DFT results

Q: What does r2SCAN give for hexagonal TbCo₃Ga₂ [P6/mmm, hexagonal]?
A: The states at the Fermi level per eV per atom of its element (Tb 5d) is 0.37, the states at the Fermi level per eV per atom of its element (Co 3d) is 0.72, the states at the Fermi level per eV per atom of its element (Ga 4s) is 0.020 and the states at the Fermi level per eV per atom of its element (Ga 4p) is 0.24.

Q: What does r2SCAN with HSE06 band edges give for the N_O defect in tetragonal PZT 50/50 [P4mm, tetragonal] (site 4d at 0.26 0.26 0.35)?
A: The unpaired electrons (charge +2) is 1, the unpaired electrons (charge +1) is 0.00 and the unpaired electrons (charge -1) is 0.00.

Q: What does r2SCAN give for RhSF [P3m1]?
A: The refractive indices for light polarised (across c) is 3.336 and the refractive indices for light polarised (along c) is 2.015.

Q: What does r2SCAN+rVV10 give for C32H28CuN4O8 [P-1]?
A: The site moments (Cu) is 0.67 μB.

Task: estimate the r2SCAN+rVV10 with HSE06 band edges result for the Fm-3m Rh(100)/P4/nmm WO₃(001) interface (remark: this method failed a lab check: a barrier's change between two metals on one substrate).
Answer: electron barrier -0.44 eV and hole barrier 2.10 eV

Q: What does r2SCAN+rVV10 give for trigonal PdTeS [P3m1, trigonal]?
A: The calculated band gap with spin-orbit coupling is 0.00 eV.

Q: What does r2SCAN give for hexagonal Ti₃Co₂Ag₃ [P-62m, hexagonal]?
A: The energy of formation is -0.1 eV/atom.

Task: estimate the PBEsol result for SbS [C2/c].
Answer: density 4.63 g/cm³ and energy above competing phases 47 meV/atom

Q: What does r2SCAN+rVV10 give for amorphous Se-Sb-Ge (34 at.% Sb and 12 at.% Ge, balance Se) (remark: a learned potential made the glass)?
A: The harmonic heat capacity (100 K) is 0.202 J/(g K), the harmonic heat capacity (150 K) is 0.233 J/(g K), the harmonic heat capacity (200 K) is 0.247 J/(g K), the harmonic heat capacity (250 K) is 0.254 J/(g K), the harmonic heat capacity (300 K) is 0.259 J/(g K) and the harmonic heat capacity (400 K) is 0.263 J/(g K).

Q: What does r2SCAN give for Ba2Pt6ZnGe [C2/m]?
A: The elastic constant (C11) is 136 GPa, the elastic constant (C12) is 76.8 GPa, the elastic constant (C13) is 76.5 GPa, the elastic constant (C22) is 157 GPa, the elastic constant (C23) is 78.8 GPa and the elastic constant (C33) is 138 GPa.

Q: What does r2SCAN+rVV10 give for alpha-zinc chloride?
A: The electron density of states mass is 0.43 m_e, the effective density of conduction states at 300 K is 7.1e+18 per cm³, the distance to the next conduction band is 2.02 eV, the hole mass is 2.0 m_e, the hole density of states mass is 3.2 m_e and the effective density of valence states at 300 K is 1.4e+20 per cm³.

Task: estimate the r2SCAN result for LaMgRuIn3 [Pmma].
Answer: field gradient Vzz (La) 7.46 ×10²¹ V/m², field gradient's asymmetry (La) 0.63, quadrupole coupling size (La) 37.1 MHz, highest NQR line (La) 7.62 MHz, field gradient Vzz (Mg) -2.82 ×10²¹ V/m² and field gradient's asymmetry (Mg) 0.21

Q: What does r2SCAN+rVV10 give for rhombohedral C₁₂H₂₄INaO₆ [R-3, rhombohedral]?
A: The elastic constant (C15) is -1.8 GPa.

Q: What does B3LYP give for monoclinic CaGe₃Se₄ [Pm, monoclinic]?
A: The volume is 27 Å³/atom.

Task: estimate the r2SCAN with HSE06 band edges result for the Ca_Bi defect in orthorhombic Ca₂BiO₂(AsO₄) [Cmc2₁, orthorhombic].
Answer: emission width at 300 K (electron capture at charge 0) 0.72 eV

Task: estimate the r2SCAN+rVV10 result for orthorhombic Sr₂AgGe [Amm2, orthorhombic].
Answer: density 4.90 g/cm³, energy above competing phases 94 meV/atom, cohesive energy 3.22 eV/atom and states at Fermi level 0.59 per eV per atom